DFT results

tetragonal LiSn2Y2 (#127) / DFT (PBE) / E_form -0.64 eV/atom
tetragonal Ni2Si2Zr (#139) / DFT (r2SCAN) (remark: doubtful: it includes the strain energy of another functional's geometry) / E_form -0.85 eV/atom
rhombohedral AgCs3Se2 (#167) / DFT (r2SCAN) / E_form -1.08 eV/atom
rhombohedral S2YZr (#166) / DFT (r2SCAN) / E_form -1.92 eV/atom
rhombohedral Li4MgSb2 (#160) / DFT (r2SCAN) / E_form -0.72 eV/atom
SSe2SnTeTi, nanosheet / DFT (r2SCAN) (remark: doubtful: it includes the strain energy of another functional's geometry) / E_form -0.72 eV/atom
rhombohedral LiPO3 (lithium metaphosphate) (#167) / DFT (PBE) (remark: doubtful: it includes the strain energy of another functional's geometry) / E_form -2.05 eV/atom [expt.: LiPO3 (monoclinic, P2/c): formation enthalpy -1254.8 kJ/mol, or -2.601 eV/atom (298 K)]
hexagonal AuGeSc (#186) / DFT (r2SCAN) / E_form -0.80 eV/atom